Calculated properties

Task: estimate the r²SCAN+U result for Bi2CuFeO6 (P21/c).
Answer: unit cell volume (Z = 2) 234.4 Å³

Task: estimate the PET-OMAD-S (machine-learned potential) result for AlZn<sub>4</sub>Ag<sub>5</sub> (P4/mmm, #123).
Answer: unit cell volume 152.8 Å³, number of atoms in the cell 10 and volume per atom 15.28 Å³

Q: What does HSE12 give for CuCoTa<sub>2</sub> (I4/mmm, #139)?
A: The unit cell volume is 231.2 Å³, the number of formula units Z is 4 and the volume per atom is 14.45 Å³.

Q: What does EAM (force field) give for AlCu (P4/mmm)?
A: The unit cell volume (Z = 3) is 86.56 Å³.

Task: estimate the HSE06 result for NaRb<sub>2</sub>AsF<sub>6</sub> (Fm-3m, #225).
Answer: unit cell volume (Z = 4) 661.6 Å³ and volume per atom 16.54 Å³

Q: What does PBEsol give for Pt<sub>2</sub>MoW (P4/mmm, #123)?
A: The unit cell volume is 59.97 Å³, the number of formula units Z is 1 and the volume per atom is 14.99 Å³.

Task: estimate the r²SCAN+rVV10 result for Ti<sub>2</sub>OCl (P-3m1, #164).
Answer: unit cell volume (8 atoms) 113.2 Å³

Q: What does PBEsol give for NiAgIr3 (Cm)?
A: The unit cell volume is 138.7 Å³ and the number of formula units Z is 2.

Q: What does r²SCAN+U+rVV10 give for CoWO3(SeO4) (P-1, #2)?
A: The unit cell volume is 285.2 Å³ and the number of formula units Z is 2.

Task: estimate the r²SCAN result for scandia (Sc<sub>2</sub>O<sub>3</sub>) (R-3c, #167).
Answer: unit cell volume (hexagonal axes) 350.1 Å³ and number of formula units Z 6

Task: estimate the rigid-ion Morse (force field) result for Al<sub>4</sub>CaSrO<sub>8</sub> (Pm, #6).
Answer: unit cell volume 149.5 Å³ and number of formula units Z 1

Task: estimate the r²SCAN result for GaCuZrSe<sub>3</sub> (Cmcm, #63).
Answer: unit cell volume 530.5 Å³ and number of atoms in the cell 24

Q: What does r²SCAN give for Rb2KTiOF5 (I4mm)?
A: The unit cell volume is 350.0 Å³ and the number of atoms in the cell is 20.

Task: estimate the MACE-MPA-0+D3(BJ) (machine-learned potential) result for BiRh<sub>2</sub>PS<sub>2</sub> (P2<sub>1</sub>, #4).
Answer: unit cell volume (12 atoms) 208.1 Å³

Task: estimate the PBEsol result for Ni<sub>3</sub>NbSi<sub>4</sub> (R3, #146).
Answer: unit cell volume (hexagonal axes) 299.9 Å³ and number of formula units Z 3

Task: estimate the r²SCAN result for FeMgO<sub>3</sub> (R3, #146).
Answer: unit cell volume (hexagonal axes) 288.6 Å³, number of formula units Z 6 and volume per atom 9.620 Å³